Calculated properties

| formula | space group | theory | remark | result |
|---|---|---|---|---|
| AlGa2InO6 | R3, no. 146 | DFT (LDA) | - | unit cell volume (hexagonal axes) 292.7 Å³; number of formula units Z 3; volume per atom 9.757 Å³ |
| In2BP3O12 | P63/m, no. 176 | DFT (LDA) | - | unit cell volume 441.0 Å³; number of atoms in the cell 36 |
| MoZrHfN3 | P3m1, no. 156 | DFT (LDA) | - | volume of the conventional unit cell (12 atoms) 129.0 Å³; volume per atom 10.75 Å³ |
| IrNiLa2B2 | P21, no. 4 | DFT-PBEsol | - | cell volume V 212.0 Å³; number of atoms in the cell 12 |
| hafnium titanate | P21, no. 4 | PET-OMAD-S (machine-learned potential) | - | unit cell volume 125.2 Å³; number of atoms in the cell 12; volume per atom 10.43 Å³ |
| Pb5SnSe6 | P-3m1 | DFT-HSE06 | - | cell volume V (Z = 1) 347.6 Å³; volume per atom 28.97 Å³ |
| Pt9ZrSc2 | P4/mmm, no. 123 | DFT-r2SCAN | - | cell volume (12 atoms) 190.9 Å³ |
| CrNaCs2Br6 | P-3m1, no. 164 | r2SCAN+U+rVV10 | - | conventional cell volume 324.6 Å³; number of atoms in the cell 10 |
| NaSrAs | P-62m | r2SCAN+rVV10 | - | conventional cell volume (Z = 3) 240.2 Å³ |
| Ag2BaGe2 | Fmmm, no. 69 | DFT-HSE06 | - | volume of the unit cell 463.3 Å³; number of formula units Z 4; volume per atom 23.16 Å³ |
| manganese(II) molybdate | Cmcm, no. 63 | r2SCAN+U | - | volume of the unit cell (Z = 4) 338.6 Å³ |
| C49 TiSi2 | Cmcm | DFT-r2SCAN | - | volume of the unit cell (Z = 4) 170.2 Å³ |
| Co2Mg3 | P-3m1 | rMS-RPBEl | doubtful | volume of the unit cell 91.48 Å³; number of atoms in the cell 5; volume per atom 18.30 Å³ |
| InBN2 | P3m1, no. 156 | SevenNet-0 (machine-learned potential) | - | unit cell volume (4 atoms) 43.03 Å³ |
| C6H11F6N2P | P21/c | DFT (LDA) | - | unit-cell volume 898.0 Å³; number of formula units Z 4 |
| Zn4Hg3Se7 | R3, no. 146 | DFT-PBEsol | - | unit-cell volume (hexagonal axes, 42 atoms) 1045 Å³; volume per atom 24.88 Å³ |
| Ni3PtFe2V2 | I4mm, no. 107 | PET-OMat-S (machine-learned potential) | - | unit-cell volume (Z = 2) 195.0 Å³ |
| Ga6Zr5Sc5 | Cm, no. 8 | DFT-r2SCAN | - | volume of the unit cell 663.0 Å³; number of formula units Z 2 |
| Co3Sr2BaO6 | C2, no. 5 | DFT (LDA) | - | unit cell volume 343.6 Å³; number of atoms in the cell 24 |
| SnTiSr4O8 | C2/m, no. 12 | LDA+U | - | conventional cell volume (Z = 2) 381.8 Å³; volume per atom 13.63 Å³ |
| TaRhSr4O8 | C2/m, no. 12 | DFT-PBEsol | - | cell volume V 390.4 Å³; number of atoms in the cell 28 |
| BiSc2O2 | I4/mmm, no. 139 | DFT-PBEsol | - | unit-cell volume 167.3 Å³; number of atoms in the cell 10; volume per atom 16.73 Å³ |
| Ti2TaB6 | R-3m | DFT-r2SCAN | - | unit cell volume (hexagonal axes, 27 atoms) 235.2 Å³ |
| ScRbI3 | P63/mmc, no. 194 | r2SCAN+rVV10 | - | conventional cell volume (10 atoms) 383.2 Å³ |